Calculations on Cs2BiReO6 (space group Cm, no. 8) with r²SCAN yield a total magnetic moment of 0.00 μB/formula unit.
With r²SCAN+rVV10, we obtain for Ca2RuO3Br (space group Cmcm) a total magnetic moment of 0.00 μB/formula unit.
With OFR2, we obtain for MoRhCo6 (space group P4/mmm) (remark: another spin order may be lower) a total magnetic moment of 6.9 μB/formula unit.
With B3LYP, we obtain for hexagonal niobium disilicide a total magnetic moment of 0.00 μB/formula unit.
Calculations on Na3U4O12 (space group R-3) with r²SCAN+U yield a total magnetic moment of 0.00 μB/formula unit.
With r²SCAN, we obtain for SrHCl (space group P4/nmm) a total magnetic moment of 0.00 μB/formula unit.
Calculations on Ti8O13 (space group C2/m) with r²SCAN (remark: the magnetic order is undecided) yield a total magnetic moment of 1.34 μB/formula unit.
Calculations on L12 Mn3Pt (space group Pm-3m) with LAK yield a total magnetic moment of 12.12 μB/formula unit.